[DFT-LDA] ordered Sn0.125Ge0.75Si0.125 (space group No. 156): mean atomic volume = 23.6 Å³ per atom
[r2SCAN+rVV10] Bi6As10O23 (space group No. 1): mean atomic volume = 15.7 Å³ per atom
[r²SCAN] Sr2AgSn intermetallic (space group No. 123): mean atomic volume = 31.4 Å³ per atom
[r²SCAN] LaPt3P (space group P4mm): mean atomic volume = 18.4 Å³ per atom